Q: What does PET-MAD-S 1.6 (machine-learned potential) give for Rb$_{2}$SiF$_{6}$ in Fm$\bar{3}$m?
A: The volume of the conventional unit cell (Z = 4) is 593.9 Å³.